Simulation summary

* Al0.9375Ga0.0625As/AlAs0.75Sb0.25 on GaAs(001): HSE06 with spin–orbit coupling conduction-band offset (AlAs0.75Sb0.25 minus Al0.9375Ga0.0625As) -0.091 eV, valence-band offset (Al0.9375Ga0.0625As minus AlAs0.75Sb0.25) -0.471 eV, theoretical band gap of Al0.9375Ga0.0625As 1.968 eV, theoretical band gap of AlAs0.75Sb0.25 1.406 eV
* ordered InO3Br0.5Cl0.5 in R3m, No. 160: HSE06 B_0 11 GPa